Crystal & Space group & Functional & Result \\
\hline
Ca2NiPt3As4 & #115 & r²SCAN & energy above hull 127 meV/atom; cohesive energy 4.49 eV/atom; states at Fermi level 0.51 per eV per atom; unenhanced Sommerfeld coefficient 12.1 mJ/(mol K²); density 9.12 g/cm³; formation energy with spin-orbit coupling -0.740 eV/atom \\
Sc3Ir6Si5 & #59 & r²SCAN & energy above hull 35 meV/atom; cohesive energy 6.64 eV/atom; states at Fermi level 0.36 per eV per atom; unenhanced Sommerfeld coefficient 12.0 mJ/(mol K²); density 11.23 g/cm³; formation energy with spin-orbit coupling -1.040 eV/atom \\
Sr2Eu2SbAsO & #107 & r2SCAN+rVV10 & energy above hull 3 meV/atom; cohesive energy 4.37 eV/atom; states at Fermi level 0.07 per eV per atom; unenhanced Sommerfeld coefficient 1.26 mJ/(mol K²); density 5.91 g/cm³; formation energy with spin-orbit coupling -1.891 eV/atom \\
Nb2FeIn & P4/mmm & r²SCAN & energy above hull 71 meV/atom; cohesive energy 4.98 eV/atom; states at Fermi level 0.45 per eV per atom; unenhanced Sommerfeld coefficient 4.24 mJ/(mol K²); density 8.66 g/cm³ \\